Calculations on SnGa2Cd3O8 (Cm, #8) ((001) biaxial strain, ε = +2.4%) with HSE06@PBE yield a calculated minimum vertical band gap of 2.007 eV.

Calculations on NbKO3 (Pm-3m, #221) with GW (G0W0@PBE) yield a calculated minimum vertical band gap of 3.192 eV.